Calculated properties

Formula	Symmetry	Method	Theoretical direct band gap [eV]	Theoretical fundamental gap including spin–orbit effects [eV]	Theoretical minimum vertical band gap in the presence of SOC [eV]
LaBaSb2S6	P21/c, No. 14	HSE	2.29	1.72	2.26